Simulation summary

Compound  Symmetry  Functional  Result
Rb2AgHgBr5  Cmc21  r²SCAN+rVV10  number of electrons in occupied 4p states per Br atom 5.6; barycentre of the filled part of the Br 4p band referenced to the valence band edge E<sub>v</sub> -1.82 eV
AmPd2Au3  P6/mmm  r2SCAN  number of electrons in occupied 5d states per Au atom 9.7; E<sub>F</sub>-referenced center of mass of the occupied Au 5d partial DOS -4.49 eV
C<sub>9</sub>H<sub>9</sub>F<sub>3</sub>N<sub>2</sub>O<sub>3</sub>S  P2<sub>1</sub>, No. 4  r²SCAN+rVV10  number of electrons in occupied 2p states per N atom 3.4; barycentre of the filled part of the N 2p band referenced to the valence band edge E<sub>v</sub> -5.83 eV; number of electrons in occupied 3p states per S atom 4.0; barycentre of the filled part of the S 3p band referenced to the valence band edge E<sub>v</sub> -2.05 eV; number of electrons in occupied 2p states per F atom 5.3; barycentre of the filled part of the F 2p band referenced to the valence band edge E<sub>v</sub> -5.82 eV
Hf<sub>4</sub>Ni<sub>15</sub>Ga  P4/mmm, No. 123  r2SCAN  number of electrons in occupied 4p states per Ga atom 2.5; E<sub>F</sub>-referenced center of mass of the occupied Ga 4p partial DOS -4.27 eV
WMnRuAl  F-43m, No. 216  r2SCAN  number of electrons in occupied 5d states per W atom 4.7; E<sub>F</sub>-referenced center of mass of the occupied W 5d partial DOS -3.52 eV; number of electrons in occupied 3d states per Mn atom 6.1; E<sub>F</sub>-referenced center of mass of the occupied Mn 3d partial DOS -1.50 eV; number of electrons in occupied 4d states per Ru atom 7.4; E<sub>F</sub>-referenced center of mass of the occupied Ru 4d partial DOS -3.35 eV
PrAgOSe  P4/nmm  r2SCAN  number of electrons in occupied 4d states per Ag atom 9.9; barycentre of the filled part of the Ag 4d band referenced to the valence band edge E<sub>v</sub> -3.72 eV; number of electrons in occupied 5d states per Pr atom 1.3; barycentre of the filled part of the Pr 5d band referenced to the valence band edge E<sub>v</sub> -3.30 eV; number of electrons in occupied 2p states per O atom 4.8; barycentre of the filled part of the O 2p band referenced to the valence band edge E<sub>v</sub> -2.97 eV
NdCu9Sn4  I4/mcm, #140  r2SCAN  number of electrons in occupied 5d states per Nd atom 2.4; E<sub>F</sub>-referenced center of mass of the occupied Nd 5d partial DOS -2.46 eV; number of electrons in occupied 3d states per Cu atom 9.8; E<sub>F</sub>-referenced center of mass of the occupied Cu 3d partial DOS -3.52 eV; number of electrons in occupied 5s states per Sn atom 1.5; E<sub>F</sub>-referenced center of mass of the occupied Sn 5s partial DOS -8.36 eV
La<sub>2</sub>YGa<sub>4</sub>  Immm, No. 71  r2SCAN  number of electrons in occupied 5d states per La atom 2.1; E<sub>F</sub>-referenced center of mass of the occupied La 5d partial DOS -1.47 eV; number of electrons in occupied 4f states per La atom 0.1; E<sub>F</sub>-referenced center of mass of the occupied La 4f partial DOS -1.07 eV; number of electrons in occupied 4d states per Y atom 1.8; E<sub>F</sub>-referenced center of mass of the occupied Y 4d partial DOS -1.69 eV
C<sub>14</sub>H<sub>18</sub>N<sub>12</sub>O<sub>8</sub>Zn  P-1, No. 2  r²SCAN+rVV10  number of electrons in occupied 3d states per Zn atom 10; barycentre of the filled part of the Zn 3d band referenced to the valence band edge E<sub>v</sub> -3.74 eV; number of electrons in occupied 2p states per C atom 2.5; barycentre of the filled part of the C 2p band referenced to the valence band edge E<sub>v</sub> -5.45 eV; number of electrons in occupied 2p states per O atom 4.9; barycentre of the filled part of the O 2p band referenced to the valence band edge E<sub>v</sub> -3.22 eV
Tl2MnSnF6  R-3  r²SCAN+U  number of electrons in occupied 5s states per Sn atom 1.8; barycentre of the filled part of the Sn 5s band referenced to the valence band edge E<sub>v</sub> -4.15 eV; number of electrons in occupied 5p states per Sn atom 0.8; barycentre of the filled part of the Sn 5p band referenced to the valence band edge E<sub>v</sub> -5.72 eV; number of electrons in occupied 2p states per F atom 5.7; barycentre of the filled part of the F 2p band referenced to the valence band edge E<sub>v</sub> -4.72 eV
Sm<sub>4</sub>Pd<sub>10</sub>In<sub>21</sub>  C2/m, No. 12  r2SCAN  number of electrons in occupied 5d states per Sm atom 2.3; E<sub>F</sub>-referenced center of mass of the occupied Sm 5d partial DOS -2.31 eV; number of electrons in occupied 4d states per Pd atom 9.3; E<sub>F</sub>-referenced center of mass of the occupied Pd 4d partial DOS -3.40 eV; number of electrons in occupied 5s states per In atom 1.1; E<sub>F</sub>-referenced center of mass of the occupied In 5s partial DOS -5.87 eV
defect chalcopyrite zinc indium selenide  -  r²SCAN+rVV10  number of electrons in occupied 3d states per Zn atom 10; barycentre of the filled part of the Zn 3d band referenced to the valence band edge E<sub>v</sub> -6.31 eV; number of electrons in occupied 5s states per In atom 1.0; barycentre of the filled part of the In 5s band referenced to the valence band edge E<sub>v</sub> -5.88 eV; number of electrons in occupied 5p states per In atom 1.6; number of electrons in occupied 4p states per Se atom 4.7
Nd<sub>2</sub>TeS<sub>2</sub>  P-3m1, No. 164  r²SCAN+rVV10  number of electrons in occupied 5d states per Nd atom 1.8; number of electrons in occupied 5s states per Te atom 1.7; barycentre of the filled part of the Te 5s band referenced to the valence band edge E<sub>v</sub> -10.09 eV; number of electrons in occupied 5p states per Te atom 4.7; barycentre of the filled part of the Te 5p band referenced to the valence band edge E<sub>v</sub> -1.57 eV; number of electrons in occupied 3p states per S atom 4.7
Cs2CeI6  Fm-3m, #225  r²SCAN+rVV10  number of electrons in occupied 5p states per Cs atom 6.0; barycentre of the filled part of the Cs 5p band referenced to the valence band edge E<sub>v</sub> -7.50 eV; number of electrons in occupied 5d states per Ce atom 2.2; number of electrons in occupied 4f states per Ce atom 1.1; barycentre of the filled part of the Ce 4f band referenced to the valence band edge E<sub>v</sub> -0.66 eV; number of electrons in occupied 5p states per I atom 5.3
KFe<sub>2</sub>(PO<sub>4</sub>)<sub>2</sub>  P2<sub>1</sub>/c, No. 14  r²SCAN+U  number of electrons in occupied 2p states per O atom 5.1; barycentre of the filled part of the O 2p band referenced to the valence band edge E<sub>v</sub> -4.46 eV
SrAgSbTe<sub>3</sub>  P2<sub>1</sub>/m, No. 11  r²SCAN+rVV10  number of electrons in occupied 4d states per Ag atom 9.9; barycentre of the filled part of the Ag 4d band referenced to the valence band edge E<sub>v</sub> -4.19 eV; number of electrons in occupied 5s states per Sb atom 2.0; barycentre of the filled part of the Sb 5s band referenced to the valence band edge E<sub>v</sub> -8.76 eV; number of electrons in occupied 5p states per Sb atom 2.6; number of electrons in occupied 5s states per Te atom 1.9
Sc3Mg3Pd2  P-62m  r2SCAN  number of electrons in occupied 3d states per Sc atom 1.9; E<sub>F</sub>-referenced center of mass of the occupied Sc 3d partial DOS -1.71 eV; number of electrons in occupied 4d states per Pd atom 9.3; E<sub>F</sub>-referenced center of mass of the occupied Pd 4d partial DOS -3.67 eV
WMo<sub>3</sub>Te<sub>2</sub>S<sub>6</sub>  P-6m2, No. 187  r²SCAN+rVV10  number of electrons in occupied 5d states per W atom 4.9; number of electrons in occupied 4d states per Mo atom 5.2; E<sub>F</sub>-referenced center of mass of the occupied Mo 4d partial DOS -3.80 eV; number of electrons in occupied 5s states per Te atom 1.8; E<sub>F</sub>-referenced center of mass of the occupied Te 5s partial DOS -11.72 eV; number of electrons in occupied 5p states per Te atom 4.0
La3Co3Sn  P63/m  r2SCAN  number of electrons in occupied 5d states per La atom 2.3; E<sub>F</sub>-referenced center of mass of the occupied La 5d partial DOS -1.62 eV; number of electrons in occupied 4f states per La atom 0.2; E<sub>F</sub>-referenced center of mass of the occupied La 4f partial DOS -1.27 eV; number of electrons in occupied 3d states per Co atom 7.8; E<sub>F</sub>-referenced center of mass of the occupied Co 3d partial DOS -2.45 eV
Y2V4Fe3C3  C2/c  r2SCAN  number of electrons in occupied 2p states per C atom 3.3; E<sub>F</sub>-referenced center of mass of the occupied C 2p partial DOS -3.73 eV
MgMnO<sub>3</sub>  Pnma, No. 62  r²SCAN+U  number of electrons in occupied 3d states per Mn atom 4.8; barycentre of the filled part of the Mn 3d band referenced to the valence band edge E<sub>v</sub> -3.89 eV; number of electrons in occupied 2p states per O atom 5.1; barycentre of the filled part of the O 2p band referenced to the valence band edge E<sub>v</sub> -2.63 eV
SiAs<sub>4</sub>Se<sub>8</sub>  F-43m, No. 216  r²SCAN+rVV10  number of electrons in occupied 3p states per Si atom 2.3; number of electrons in occupied 4s states per As atom 1.9; barycentre of the filled part of the As 4s band referenced to the valence band edge E<sub>v</sub> -10.24 eV; number of electrons in occupied 4p states per As atom 2.7; number of electrons in occupied 4p states per Se atom 4.3; barycentre of the filled part of the Se 4p band referenced to the valence band edge E<sub>v</sub> -2.81 eV
Tl<sub>3</sub>CmBr<sub>6</sub>  P2<sub>1</sub>/c, No. 14  r²SCAN+rVV10  number of electrons in occupied 4p states per Br atom 5.3; barycentre of the filled part of the Br 4p band referenced to the valence band edge E<sub>v</sub> -1.74 eV
BaCuIn<sub>3</sub>  I4mm, No. 107  r2SCAN  number of electrons in occupied 5p states per Ba atom 5.9; E<sub>F</sub>-referenced center of mass of the occupied Ba 5p partial DOS -13.62 eV; number of electrons in occupied 3d states per Cu atom 9.8; E<sub>F</sub>-referenced center of mass of the occupied Cu 3d partial DOS -2.89 eV; number of electrons in occupied 5s states per In atom 1.3; E<sub>F</sub>-referenced center of mass of the occupied In 5s partial DOS -5.23 eV